{"compound": "Bi2RhSc6", "space_group": "P-62m", "method": "r2SCAN", "magnetic transition temperature from mean-field theory (MFT) [K]": 270, "TCW [K]": 270, "magnon bandwidth [meV]": 201}
{"compound": "CoHgF2", "space_group": "R-3m", "method": "r²SCAN+U+rVV10", "cell volume per atom [Å3/atom]": 17.5}
{"compound": "MnCaRb2I6", "space_group": "R-3", "method": "HSE06", "calculated band-gap energy [eV]": 4.18}
{"compound": "NdMg4Ga2", "space_group": "Cmmm", "method": "r2SCAN", "cell volume per atom [Å3/atom]": 22.2}
{"compound": "Dy2Sn2O7", "space_group": "Fd-3m", "method": "r2SCAN", "vibrational Helmholtz energy A_vib at 50 K [meV per atom]": 64, "vibrational Helmholtz energy A_vib at 100 K [meV per atom]": 62, "vibrational Helmholtz energy A_vib at 200 K [meV per atom]": 52, "vibrational Helmholtz energy A_vib at 298 K [meV per atom]": 34, "vibrational Helmholtz energy A_vib at 600 K [meV per atom]": -57, "vibrational Helmholtz energy A_vib at 1000 K [meV per atom]": -233}
{"compound": "Ru5Y2B4", "space_group": "Fmmm", "method": "r2SCAN", "elastic constant C44 [GPa]": 69.5, "elastic constant C55 [GPa]": 94.9, "elastic constant C66 [GPa]": 55.9}
{"compound": "CoSr2LiN2", "space_group": "P4_2/mnm", "system": "at 600 kelvin", "method": "r2SCAN", "cubic-to-harmonic force ratio in percent at classical thermal displacements": 30, "four-phonon scattering as a percentage of all scattering of heat-carrying phonons": 12, "off-diagonal contribution to lattice thermal conductivity in percent": 6}
{"compound": "HgCu2O4", "space_group": "I4_1/a", "system": "substitutional N on the O site (N_O), at the chemical potentials of the host's decomposition phases", "method": "r²SCAN with HSE06 band edges", "formation energy E_f of the defect with charge +1 for a Fermi level at the top of the valence band [eV]": 3.89, "formation energy E_f of the defect with charge 0 for a Fermi level at the top of the valence band [eV]": 4.52, "formation energy E_f of the defect with charge -1 for a Fermi level at the top of the valence band [eV]": 6.06}
{"compound": "TiO2(101) [I4_1/amd] on a CuAlS2(110) substrate", "method": "r²SCAN+rVV10", "interfacial work of separation [J/m2]": 1.21, "closest atomic contact across the interface [Å]": 1.77, "interface dipole potential [eV]": -0.400}
{"compound": "PtSc2Se", "space_group": "Cmcm", "method": "r2SCAN", "bulk modulus [GPa]": 101}
{"compound": "Al10Ni5Fe4(110) slab", "space_group": "I4/m", "method": "r2SCAN", "E_surf [J/m2]": 2.09}
{"compound": "a-Ti0.9Ga0.1O1.95/GaN", "method": "dielectric-dependent PBE0", "remark": "a learned potential made the glass", "calculated dielectric film band gap (Eg) [eV]": 4.771}